Calculated properties

Compound	Symmetry	System	Theory	Result
low-BaSi2O5	-	-	r²SCAN	calculated bandgap 5.50 eV
Cs4CrSnBr12	R-3m	-	GGA-PBEsol	DOS within ~0.4 eV of E_F 0.726 states/eV per atom; spin polarisation in the vicinity of the Fermi level 32.10 %; maximum spin magnetic moment on a single atom 2.135 μB
FeCo3Ga2	P-3m1	-	r²SCAN	elastic constant C11 354 GPa; elastic constant C12 121 GPa; elastic constant C13 94.7 GPa; elastic constant C33 366 GPa; elastic constant C44 90.3 GPa; elastic constant C14 38.1 GPa
CsNaCdSnS4	I-4	-	GGA-PBEsol	Debye temperature derived from elastic moduli 191.2 K
Ti2W5(0001) slab	R-3m	top layer W, then W	r²SCAN	work function 4.19 eV
Ca2Au3Ga2	Cmcm	-	r²SCAN	principal EFG component V_zz at the Ga site 5.12 ×10²¹ V/m²; EFG asymmetry parameter η at the Ga site 0.27; Ga quadrupolar coupling constant C_Q (absolute value) 21.2 MHz; highest Ga NQR frequency 10.7 MHz
Mg6Au2Al	Immm	-	r²SCAN	small-sphere absorption in water over the 400–700 nm range 9.8 μm²/μm³; small-sphere absorption in water over the 700–1350 nm range 2.0 μm²/μm³
LaAg2AlS4	I222	-	r2SCAN+rVV10	magnetization M 0.00 μB/atom
CaLiScIn	F-43m	-	GGA-PBEsol	E_f -0.25 eV/atom
Ag2HgCl4(110) slab	Cmmm	-	r2SCAN+rVV10	γ_surf 0.30 J/m^2
Sr3GeO5	P4/ncc	V_Ge	r2SCAN with HSE06 band edges	E(+2/+1) - E_VBM 0.60 eV; E_CBM - E(+2/+1) 4.03 eV; E(+1/0) - E_VBM 0.85 eV; donor ionization energy (+1/0) 3.77 eV; acceptor ionization energy (0/-1) 1.90 eV; E_CBM - E(0/-1) 2.72 eV
Pt4S6SeTe	P3m1	-	rev-vdW-DF2	E_f -0.42 eV/atom